{"formula": "hexagonal NiSm2SiI", "sg": "P-6m2", "xc": "r²SCAN", "unit cell volume (5 atoms) [Å³]": 122.2, "volume per atom [Å³]": 24.45}